Computed values

When Ba2FeNbO6 (P6_3/mmc) is calculated with DFT-HSE06, the calculated minimum direct energy gap is 2.76 eV. We ran optB88-vdW on PdGe (P2_13) (at 5 GPa) and found that its lowest zone-centre optic mode frequency (negative when imaginary) is 65.18 1/cm. We ran r²SCAN+rVV10 on Rb3AgSn2Cl9 (P-3m1) and found that its DOS at the Fermi level (SOC included) is 0.23 per eV per atom. When KBaAsO4 (Pnma) is calculated with DFT-r2SCAN, the C11 is 85.1 GPa, the C12 is 33.2 GPa, the C13 is 38.5 GPa, the C22 is 85.6 GPa, the C23 is 34.8 GPa and the C33 is 95.3 GPa. When LiNpCl6 (R-3) is calculated with DFT-HSE06, the calculated minimum direct energy gap is 2.59 eV. We ran r²SCAN+U on KNaPu2Br8 (P2/m) and found that its E_hull is 38 meV per atom and its density is 4.49 g/cm3. When POF (P2_1) is calculated with r²SCAN+rVV10 (remark: without LO-TO splitting), the highest-frequency Γ mode without LO–TO splitting is 927 1/cm. We ran HISS on Ni7Ge (P-6m2) and found that its electronic DOS in a window of about ±0.2 eV centered on the Fermi energy is 0.236 states/eV per atom, its spin polarization ratio near the Fermi energy is -11.13 % and its maximum atom-resolved spin moment is 0.863 μ_B. We ran r²SCAN with HSE06 band edges on the Y self-interstitial (Y_i) in Y2O2Te (I4/mmm) (remark: further charges may be stable) and found that its emission FWHM at 300 K for electron capture in charge state +3 is 0.36 eV. We ran DFT-r2SCAN on La5Pt6In11 (Cmmm) and found that its DOS at the Fermi level is 0.25 per eV per atom. We ran DFT-r2SCAN on SrLaCuGaO5 (Cm) and found that its bulk-to-shear modulus ratio is 2.18, its longitudinal speed of sound is 5.76 km/s, its transverse acoustic velocity is 3.07 km/s, its Debye sound velocity v_D is 3.43 km/s, its Debye temperature is 429 K and its κ_L,min is 1.2 W m⁻¹ K⁻¹. We ran r²SCAN+rVV10 with HSE06 band edges on the Sm self-interstitial (Sm_i) in NaSmSe2 (R-3m) (remark: further charges may be stable) and found that its number of unpaired non-4f electrons (q = +3) is 0.00, its number of unpaired non-4f electrons (q = +2) is 1 and its number of unpaired non-4f electrons (q = +1) is 0.00. We ran DFT-r2SCAN on Mg14ZrNi (P-6m2) and found that its maximum ρλ over the transport axes is 44.9 ×10⁻¹⁶ Ω m². When the (201) surface of BaSr3O4 (Cmmm) (ending in BaSr3O4 over BaSr3O4) is calculated with DFT-r2SCAN, the calculated surface bandgap E_g is 2.80 eV. When Li2Ca3Br8 (Cmce) is calculated with r²SCAN+rVV10, the CBM effective mass is 1.10 m_0. We ran DFT-r2SCAN on CaScAl4 (F-43m) and found that its volume is 19.5 Å^3/atom. We ran revTPSS on WRh31 (Pm-3m) and found that its density is 12.89 g/cm3 and its density of states at the Fermi energy is 1.19 per eV per atom. When La2CoCu3Ge4 (P-4m2) is calculated with DFT-r2SCAN, the DOS at the Fermi level is 0.39 per eV per atom. When La2Co4InGa3 (P-4m2) (-0.5% uniaxial strain along [001]) is calculated with DFT-r2SCAN, the volume is 17.7 Å^3/atom. We ran DFT-r2SCAN on VIrPd2 (Amm2) and found that its shortest V–Ir bond length is 2.67 angstrom, its shortest V–Pd bond length is 2.67 angstrom, its shortest Ir–Pd bond length is 2.69 angstrom and its shortest Pd–Pd distance is 2.69 angstrom. We ran r²SCAN+U on the (001) face of SrV3O8 (C2/m) (terminated by half a plane of Sr over O) and found that its surface energy is 0.69 J m-2. We ran DFT-r2SCAN on Pt6Zn5Al (Immm) and found that its electric field gradient (EFG) V_zz at aluminum nuclei is -0.94 ×10²¹ V/m², its Al quadrupolar asymmetry parameter η_Q is 0.31, its modulus of the aluminum nuclear quadrupole coupling e²Qq/h is 3.35 MHz and its highest Al NQR frequency is 0.986 MHz. We ran DFT-r2SCAN on Nd2Cu2O5 (Pbam) and found that its shortest Cu–O bond length is 1.89 angstrom and its shortest Nd–O bond length is 2.47 angstrom. We ran DFT-r2SCAN on La3Rh3Ga2 (Cmcm) and found that its maximum ρλ over the transport axes is 58.8 ×10⁻¹⁶ Ω m².